Formula; Symmetry; Case; Functional; Remark; Result
CdMnBr4; R-3m; -; r2SCAN+U+rVV10; -; "minimum manganese–bromine bond distance d_min 2.71 Å; minimum cadmium–bromine bond distance d_min 2.77 Å"
Y3O3S; R-3; -; HSE06 + spin-orbit coupling; -; "undoped a-axis Seebeck coefficient at 900 K -588 μV/K; Seebeck tensor component Scc at 900 K without doping -649 μV/K"
BaCrF5; P212121; -; r2SCAN+U; -; "electron effective mass along a 20 m0; conduction-band effective mass along c 33 m0"
CoMn5O12; C2/m; -; r2SCAN+U+rVV10; -; "mean Co on-site force constant 509 N/m; mean Mn on-site force constant 463 N/m; mean O on-site force constant 254 N/m"
CsK3Mg2Sn2; Pm; -; r2SCAN; -; "Sn 5p orbital occupancy per atom 4.1; mean energy of the filled tin 5p states measured from the valence band edge -0.79 eV"
Ag2AuCu; P4/mmm; -; r2SCAN+D3(BJ); -; ΔEf 0.03 eV atom⁻¹
Sc2ZrPdO; P4/mmm; -; r2SCAN; -; "Sc 3d partial density of states at the Fermi level per eV per Sc atom 1.07; Zr 4d partial density of states at the Fermi level per eV per Zr atom 1.05; Pd 4d partial density of states at the Fermi level per eV per Pd atom 0.35; O 2p partial density of states at the Fermi level per eV per O atom 0.019"
AuTe2I; Pmma; electrons; r2SCAN + spin-orbit coupling; The undoped crystal's own electrons and holes change the coefficient by 10 μV/K or more up to 10²⁰ per cm³ at 300 K, up to 10²¹ at 600 K and up to 10²¹ at 900 K, and the second set's often at heavier doping and lower temperature too. Those values, of which some even have their sign reversed, hang on the overlap, and on giving electrons and holes the same relaxation time. r2SCAN can close a real gap. HSE06 gives these bands no gap; "absolute Seebeck coefficient S(T = 300 K) at doping level N = 1e+18 cm⁻³ 1 μV/K; absolute Seebeck coefficient S(T = 300 K) at doping level N = 1e+19 cm⁻³ 0 μV/K; absolute Seebeck coefficient S(T = 300 K) at doping level N = 1e+20 cm⁻³ -6 μV/K; absolute Seebeck coefficient S(T = 300 K) at doping level N = 1e+21 cm⁻³ -21 μV/K"
Ag3CuS2; P1; -; r2SCAN; -; K0 39 GPa
tin sesquioxide (Sn2O3); P21/c; -; GLLB-SC; -; calculated difference between the direct and fundamental band gaps (GLLB-SC) 0.02 eV
disilicon dinitride oxide (Si2N2O); Cmc21; interstitial H next to a B-for-Si substitution; r2SCAN; B_Si–H_i(-2) is lower with its parts further apart; metastable (-1/-2) thermodynamic transition level above the valence band edge 3.32 eV
FeInIrO6; P-31c; -; HSE06; -; calculated band gap 1.22 eV